compound, symmetry, theory, result
PrAuAl, Pnma, GGA-PBEsol, conventional cell volume 256.3 Å³; number of formula units Z 4
Ba7LaMnNb15O48, P1, r²SCAN, volume of the unit cell (Z = 1) 999.4 Å³
Sn, Fm-3m, PET-OMat-S (machine-learned potential), unit cell volume 112.0 Å³; number of atoms in the cell 4; volume per atom 28.01 Å³
fcc Ga, -, r²SCAN, conventional cell volume (4 atoms) 71.32 Å³
SrEuAl8, Cmmm, GGA-PBE, cell volume (Z = 2) 435.1 Å³
LaCuAuGe2, I-4m2, r²SCAN, unit cell volume 195.3 Å³; number of atoms in the cell 10
PbZrI6, R3, rev-vdW-DF2, "unit cell volume (hexagonal axes, 24 atoms) 989.5 Å³"
PtGaAlO5, P2/m, r²SCAN, volume of the unit cell (Z = 4) 344.6 Å³
BaMgTe2, Pnma, r²SCAN, unit-cell volume (16 atoms) 567.7 Å³
CsSrBiBr6, P-31c, r²SCAN, cell volume 811.5 Å³; number of atoms in the cell 18; volume per atom 45.08 Å³
PtGe, P2_13, GGA-PBE, cell volume (8 atoms) 134.5 Å³
TaMo5, P4/mmm, GGA-PBEsol, conventional cell volume (Z = 1) 94.14 Å³; volume per atom 15.69 Å³
CrB-type ThCo, -, r2SCAN+rVV10, volume of the unit cell 160.8 Å³; number of atoms in the cell 8
Ta3Co4Ge2Si2, Immm, r2SCAN+rVV10, unit cell volume 287.8 Å³; number of atoms in the cell 22; volume per atom 13.08 Å³
Ga3AlN2SbP, Cm, optB88-vdW, conventional cell volume 284.6 Å³; number of atoms in the cell 16
NaB2F7, C2, r²SCAN, unit cell volume 274.6 Å³; number of atoms in the cell 20; volume per atom 13.73 Å³
Sr2Pt2Zn3, C2/m, r²SCAN, unit-cell volume (14 atoms) 303.2 Å³; volume per atom 21.66 Å³
Ac2Th5Ni12, P6/mmm, r2SCAN+rVV10, unit-cell volume (19 atoms) 382.1 Å³
Ca4Ir, I4_1/amd, r²SCAN, unit-cell volume (20 atoms) 671.6 Å³
BaB2HfO6, R-3, DFT-LDA, unit cell volume (hexagonal axes) 374.0 Å³; number of atoms in the cell 30
purple plague (AuAl2), Fm-3m, AM05, unit cell volume 217.4 Å³; number of atoms in the cell 12
Sr3LiAu2Sn3, R32, GGA-PBEsol, "volume of the unit cell (hexagonal axes, Z = 3) 707.7 Å³"
Cd3Zn3Te3SSe2, Cm, HSE, unit cell volume 676.4 Å³; number of atoms in the cell 24
SrPbO2, C2/c, r²SCAN, unit cell volume (Z = 4) 284.8 Å³; volume per atom 17.80 Å³